Computed values

HSEsol run on Na2LaSbS4 (space group P2/m) finished: volume of the conventional unit cell (Z = 1) = 188.4 Å³
r²SCAN run on SrGa2O(BO3)2 (space group R32) finished: volume of the conventional unit cell (hexagonal axes) = 527.0 Å³, number of atoms in the cell = 36, volume per atom = 14.64 Å³
GGA-PBE run on Ag2CaO2 (space group #15) finished: volume of the conventional unit cell = 376.9 Å³, number of formula units Z = 4, volume per atom = 18.85 Å³
r²SCAN run on Ru16Si15Te (space group #225) finished: volume of the conventional unit cell = 1629 Å³, number of atoms in the cell = 128
BLYP run on vacancy-ordered double perovskite cesium tellurium bromide finished: volume of the conventional unit cell (Z = 4) = 1624 Å³
r²SCAN run on PrB2O4Cl (space group #2) finished: volume of the conventional unit cell (Z = 2) = 211.8 Å³
MS2 run on fluorite hafnium oxide finished: volume of the conventional unit cell (Z = 4) = 128.6 Å³, volume per atom = 10.72 Å³
r²SCAN run on Zr5RhZn4 (space group #123) finished: volume of the conventional unit cell = 182.1 Å³, number of atoms in the cell = 10
r²SCAN run on TaMo2Be2 (space group #127) finished: volume of the conventional unit cell = 129.0 Å³, number of formula units Z = 2, volume per atom = 12.90 Å³
r²SCAN run on CuZnAlBi2 (space group #47) finished: volume of the conventional unit cell = 115.9 Å³, number of formula units Z = 1, volume per atom = 23.17 Å³
HSE06+D3(BJ) run on C4H7I2NS2 (space group #9) finished: volume of the conventional unit cell (64 atoms) = 931.5 Å³, volume per atom = 14.55 Å³
MACE-MPA-0 (machine-learned potential) run on HfVO4 (space group #31) finished: volume of the conventional unit cell = 156.3 Å³, number of atoms in the cell = 12
PET-OMat-S (machine-learned potential) run on PtNiZn2 (space group #47) finished: volume of the conventional unit cell = 53.58 Å³, number of atoms in the cell = 4
MACE-MPA-0 (machine-learned potential) run on ZrWGe (space group #139) finished: volume of the conventional unit cell (12 atoms) = 214.6 Å³
GGA-PBEsol run on GeBi2Se2Te2 (space group #44) finished: volume of the conventional unit cell (14 atoms) = 420.9 Å³
r²SCAN run on LaMgPd (space group P-62m) finished: volume of the conventional unit cell = 216.4 Å³, number of formula units Z = 3
GGA-PBEsol run on Ta2NbWO8 (space group #2) finished: volume of the conventional unit cell (Z = 1) = 138.1 Å³
r²SCAN run on Ca2Pd2Ga (space group C2/c) finished: volume of the conventional unit cell = 426.6 Å³, number of formula units Z = 4
TPSS run on LiNbPt2 (space group P4/mmm) finished: volume of the conventional unit cell (4 atoms) = 58.29 Å³, volume per atom = 14.57 Å³
rev-vdW-DF2 run on aluminum chloride (AlCl3) (space group #12) finished: volume of the conventional unit cell = 355.8 Å³, number of formula units Z = 4
vdW-DF-cx run on Ta4NiPt (space group #97) finished: volume of the conventional unit cell (Z = 2) = 196.4 Å³, volume per atom = 16.37 Å³
BLYP run on HgCdSBr (space group #65) finished: volume of the conventional unit cell = 2654 Å³, number of atoms in the cell = 32, volume per atom = 82.94 Å³
r²SCAN run on Sr8Ga16S31 (space group #1) finished: volume of the conventional unit cell (Z = 1) = 1316 Å³, volume per atom = 23.93 Å³
r²SCANh run on Ag3AuIn2(SO4)6 (space group C2/m) finished: volume of the conventional unit cell = 972.0 Å³, number of atoms in the cell = 72
GGA-PBEsol run on lithium bromide (LiBr) (space group #221) finished: volume of the conventional unit cell (2 atoms) = 41.54 Å³, volume per atom = 20.77 Å³
GGA-PBEsol run on Ba2Sr2Zr2SnPbO12 (space group #115) finished: volume of the conventional unit cell = 288.7 Å³, number of formula units Z = 1
r²SCAN+rVV10 run on Bi3PdGe2Sb3O18 (space group #149) finished: volume of the conventional unit cell (Z = 1) = 344.8 Å³
GGA-PBE run on tau-Ni20Al3B6 finished: volume of the conventional unit cell = 1146 Å³, number of formula units Z = 4
r²SCAN run on Co5Ge3 (space group #189) finished: volume of the conventional unit cell = 198.4 Å³, number of formula units Z = 2
PBE+D3(BJ) run on Ga2InB3N6 (space group P3m1) finished: volume of the conventional unit cell = 131.3 Å³, number of atoms in the cell = 12
r²SCAN+rVV10 run on Ni2Mo3O8 (space group #186) finished: volume of the conventional unit cell = 278.7 Å³, number of atoms in the cell = 26
PET-MAD-S 1.6 (machine-learned potential) run on HgZn7S8 (space group #156) finished: volume of the conventional unit cell = 325.0 Å³, number of formula units Z = 1, volume per atom = 20.31 Å³